We ran DFT-r2SCAN on BaMoOsP2 in No. 119 and found that its modulus of rigidity is 32 GPa and its Young's modulus (Y) is 85 GPa.

When Ba2PdUO6 in No. 12 is calculated with r²SCAN+rVV10, the modulus of rigidity is 22.4 GPa and the Young's modulus (Y) is 62.5 GPa.

When RbLiO in No. 129 is calculated with DFT-r2SCAN, the modulus of rigidity is 18 GPa and the Young's modulus (Y) is 41 GPa.

We ran DFT-r2SCAN on KAgO2 in Pmmm and found that its modulus of rigidity is 24 GPa and its Young's modulus (Y) is 63 GPa.

When TlPt2Se3 in No. 164 is calculated with r²SCAN+rVV10, the modulus of rigidity is 24 GPa and the Young's modulus (Y) is 60 GPa.

We ran DFT-r2SCAN on PbGe2O6 in No. 149 and found that its modulus of rigidity is 101 GPa and its Young's modulus (Y) is 261 GPa.

When YPdZn2 in Cmcm is calculated with DFT-r2SCAN, the modulus of rigidity is 24 GPa and the Young's modulus (Y) is 67 GPa.

When MoSi2-type Zr2Pd is calculated with DFT-r2SCAN, the modulus of rigidity is 50 GPa and the Young's modulus (Y) is 133 GPa.

When Tm2Ni8Be9 in No. 166 is calculated with DFT-PBE, the modulus of rigidity is 62.2 GPa and the Young's modulus (Y) is 162 GPa.

When fergusonite lanthanum niobate is calculated with DFT-r2SCAN, the modulus of rigidity is 39 GPa and the Young's modulus (Y) is 103 GPa.

We ran r²SCAN+rVV10 on SrLuCuTe3 in No. 63 and found that its modulus of rigidity is 18 GPa and its Young's modulus (Y) is 47 GPa.

We ran DFT-r2SCAN on YPaW2N6 in No. 44 and found that its modulus of rigidity is 108.3 GPa and its Young's modulus (Y) is 286 GPa.

We ran r²SCAN+rVV10 on RbNbO2 in No. 194 and found that its modulus of rigidity is 96 GPa and its Young's modulus (Y) is 238 GPa.

When VCr2B2C in No. 65 is calculated with DFT-r2SCAN, the modulus of rigidity is 211 GPa and the Young's modulus (Y) is 505 GPa.

We ran DFT-r2SCAN on V3Mn6AlSi2 in Immm and found that its modulus of rigidity is 75 GPa and its Young's modulus (Y) is 184 GPa.

In experiments on Ge (Fd-3m), the shear modulus is 55 GPa (polycrystal, 298 K) and the Young's modulus is 132 GPa. We ran r²SCAN+rVV10 on diamond-cubic germanium and found that its modulus of rigidity is 55 GPa and its Young's modulus (Y) is 133 GPa.

When Zr9Be8Si4Te3 in No. 8 is calculated with DFT-r2SCAN, the modulus of rigidity is 102 GPa and the Young's modulus (Y) is 241 GPa.

When PbBeO3 in No. 12 is calculated with DFT-r2SCAN, the modulus of rigidity is 62.5 GPa and the Young's modulus (Y) is 163 GPa.

We ran DFT-r2SCAN on Mg3N2 in R-3c and found that its modulus of rigidity is 86 GPa and its Young's modulus (Y) is 208 GPa.

We ran DFT-r2SCAN on MgNiO3 in No. 148 (no spin) and found that its modulus of rigidity is 102 GPa and its Young's modulus (Y) is 258 GPa.

We ran r²SCAN+U on CeCoF6 in R-3 and found that its modulus of rigidity is 15.6 GPa and its Young's modulus (Y) is 30 GPa.

We ran DFT-r2SCAN on manganese silicon telluride in No. 163 and found that its modulus of rigidity is 23 GPa and its Young's modulus (Y) is 56 GPa.

We ran DFT-r2SCAN on CeP2O7 in No. 148 (no spin) and found that its modulus of rigidity is 18 GPa and its Young's modulus (Y) is 42.7 GPa.

When ZrIrGa2 in No. 63 is calculated with DFT-r2SCAN, the modulus of rigidity is 65 GPa and the Young's modulus (Y) is 171 GPa.